* Sr2RhAs (space group P21/m): r²SCAN+rVV10 ΔHf -0.81 eV atom⁻¹